DFT results

crystal, method, remark, calculated Tauc gap [eV], refractive index (633 nm)
46.5HfO2–37.2SiO2–16.3Al2O3 glass (mol%), r2SCAN with HSE06's shift, a learned potential made the glass, 5.862, 1.806